Calculated properties

formula, symmetry, case, method, binding energy of the lowest direct exciton [eV], energy of the lowest bright exciton [eV], refractive index at 589 nm with excitons
GeSe2O6, P21/c, -1% biaxial strain in the (100) plane, HSE06+BSE, 0.816, 5.117, 1.974
orthorhombic CH3Br, #36, -, HSE06+BSE, 2.616, 5.006, 1.712